At the r2SCAN with HSE06 band edges level, an oxygen self-interstitial (O(i)) in B6 O18 Sr7 Zr1 (R-3) (remark: further charges may be stable) shows a zero-phonon line for electron capture in charge state -1 of 3.18 eV, a lattice relaxation energy for electron capture by the -1 charge state of 2.02 eV, an emission peak energy for radiative electron capture in charge state -1 of 1.16 eV and a PL FWHM (300 K, electron capture, initial charge -1) of 0.94 eV.